We ran PET-OMAD-S (machine-learned potential) on Al1 Ge1 Ta4 [I422] and found that its unit cell volume (12 atoms) is 199.2 Å³.
We ran HSE06 on C4 Mo1 Zr3 [I4/mmm] and found that its unit cell volume (16 atoms) is 192.7 Å³ and its volume per atom is 12.04 Å³.
We ran r2SCAN on Ba1 P3 [P2_1/c] and found that its unit cell volume (Z = 4) is 407.1 Å³ and its volume per atom is 25.45 Å³.
We ran r2SCAN on Au2 La3 Sn2 [C2/m] and found that its unit cell volume is 408.2 Å³, its number of atoms in the cell is 14 and its volume per atom is 29.16 Å³.